DFT results

crystal, symmetry, case, method, remark, result
K2NiF4-type CdCl4Rb2, -, Rb_i, r2SCAN+rVV10 with HSE06 band edges, further charges may be stable, no. of unpaired e⁻ (charge +1) 0.00; no. of unpaired e⁻ (charge 0) 1
Co9GdSi2, #141, -, DFT (r2SCAN), -, density of states at the Fermi energy 0.71 per eV per atom
Sr6BiSb2As, P21/c, -, r2SCAN+rVV10, -, hole effective mass along the c axis 1.1 m_0; hole effective mass along b 2.9 m_0; mh* (⊥ bc plane) 4.1 m_0
Ce3LaN6Pm2, #12, -, hybrid DFT (HSE06), 4f levels left out, calculated VBM–CBM gap 0.00 eV
Ag2Cu9La, #166, -, DFT (r2SCAN), -, spectral width of the indefinite-permittivity range 0.00 eV; ⟨ε2^inter⟩ (800–2500 nm) 52
stannite CdCu2SiTe4, #121, -, "r2SCAN's bands and phonons, by Fröhlich's formula", -, "Fröhlich α (electron or hole, whichever is larger) with r2SCAN phonons 0.2"
Ca(OH)Cl, P63mc, -, DFT (r2SCAN), -, ⟨q_Bader⟩(Ca) 1.62 e; ⟨q_Bader⟩(O) -1.37 e; ⟨q_Bader⟩(H) 0.57 e; ⟨q_Bader⟩(Cl) -0.82 e
SnS2, Fd-3m, "Ga on Sn's site, in the growth that favours it most", r2SCAN with HSE06 band edges, -, charge-state +1 formation energy (EF at the VB maximum) 0.96 eV; charge-state 0 formation energy (EF at the VB maximum) 1.54 eV; charge-state -1 formation energy (EF at the VB maximum) 2.21 eV
BaTm2O4, Pnma, -, DFT (r2SCAN), -, energy offset between the first and second valence bands 0.00 eV
O6RuSbZn, #102, -, DFT (r2SCAN), -, root-mean-square displacement of Zn along one axis at 298 K 0.074 Å; root-mean-square displacement of Ru along one axis at 298 K 0.052 Å; root-mean-square displacement of Sb along one axis at 298 K 0.054 Å; root-mean-square displacement of O along one axis at 298 K 0.076 Å
MgCu2, Fd-3m, "(100) surface, ending in half a plane of Mg over 2 Cu", DFT (r2SCAN), -, tensile surface stress τ averaged over in-plane directions 0.6 N/m
Cl6CrNaV, #163, -, hybrid DFT (HSE06), -, calculated VBM–CBM gap 1.97 eV